First-principles data

Er2HfS5 (Pbam); HSE (remark: 4f levels left out); theoretical min. direct gap 1.10 eV
As4 Ba2 Ca1 Ga2 (C2/m), at 600 K; r2SCAN+rVV10; cubic anharmonicity of the forces at classical thermal amplitudes as a percentage of the harmonic term 29; percent 4-phonon contribution to τ⁻¹ of heat-carrying phonons 10; percent of lattice heat conduction due to interband phonon tunneling 14
F20 In3 N1 O2 Rb1 Sc3 (Pm), start: r²SCAN; derived from DFT (r2SCAN); energy gap E_g of the r²SCAN calculation used as input to G₀W₀ 3.39 eV
Ge1 Sc2 Te1 (P6₃/mmc); r²SCAN; σ_abs/V for a small spherical nanoparticle in water at λ = 400–700 nm 13 μm²/μm³; σ_abs/V for a small spherical nanoparticle in water at λ = 700–1350 nm 5.0 μm²/μm³
SrInClBr2 (P21/m), +2.4% biaxial strain in the (001) plane; HSE; theoretical E_gap 3.77 eV
As1 Ba1 Ca1 H1 (P6₃mc); r2SCAN+rVV10; CBM effective mass 1.20 mₑ
Ga1 O8 V2 Y1 (I4̄); r2SCAN+D3(BJ)-ATM (remark: without LO-TO splitting); maximum zone-center phonon frequency (no LO-TO splitting) 858 cm^-1
B2 O25 S6 Zn4 (P3̄); r²SCAN; highest infrared-active longitudinal optical mode frequency 1477 cm^-1
sodium chromate(VI) (Na₂CrO₄) (Cmcm), hole transport; HSE06 + SOC; thermopower at 300 K for a doping level of 1e+18 cm⁻³ 664 μV/K; thermopower at 300 K for a doping level of 1e+19 cm⁻³ 466 μV/K; thermopower at 300 K for a doping level of 1e+20 cm⁻³ 274 μV/K; thermopower at 300 K for a doping level of 1e+21 cm⁻³ 127 μV/K
B2 Cr2 Ir1 (Pnnm), (010) face, outermost layer B, subsurface Ir; r²SCAN; average surface stress (f_xx + f_yy)/2 (positive in tension) 2.2 N/m
Ba5 Rh3 (P6₃/mcm); r²SCAN; plasma energy 2.05 eV; root-mean-square Fermi velocity 3.02 ×10⁵ m/s; electrical resistivity times electron MFP 37.0 ×10⁻¹⁶ Ω m²; smallest intraband plasma frequency 1.84 eV; largest principal plasma frequency 2.43 eV; resistivity × MFP along the best axis 27.1 ×10⁻¹⁶ Ω m²
C3 Ge1 Ti6 (P2₁/m); r²SCAN; Ti 3d partial density of states at the Fermi level per eV per Ti atom 0.83; Ge 4s partial density of states at the Fermi level per eV per Ge atom 0.012; Ge 4p partial density of states at the Fermi level per eV per Ge atom 0.16; C 2p partial density of states at the Fermi level per eV per C atom 0.066
MnNb3Se8 (P-6m2); r2SCAN+rVV10; number of electrons in occupied 3d states per Mn atom 5.5; occupied Mn 3d band centre relative to E_F -2.91 eV; number of electrons in occupied 4d states per Nb atom 4.1; number of electrons in occupied 4p states per Se atom 4.3; occupied Se 4p band centre relative to E_F -3.10 eV
Sn2 Sr1 Te3 (P3̄m1); GGA-PBEsol; C13 33.55 GPa; C33 64.53 GPa; C44 40.73 GPa; ν (Hill average) 0.254; longitudinal sound speed in the polycrystalline material 3.580 km s⁻¹; aggregate shear-wave velocity V_S 2.056 km s⁻¹
La5 Si2 Te2 (Cmce); r2SCAN+rVV10; D(E_F) with spin-orbit interaction 0.51 per eV per atom
La2Tl2SSe3 (P3m1); HSE06+BSE; index of refraction at 589 nm (excitons included) 3.016